PET-OMAD-S (machine-learned potential) run on Pb4HgS2Se3 (R3m) (remark: without LO-TO splitting) finished: highest optical phonon frequency at Γ = 222 cm^-1